Simulation summary

Ba2Au5Ga3 [Ibam] was studied in DFT (r2SCAN), where its cell volume V (40 atoms) equals 929.6 Å³.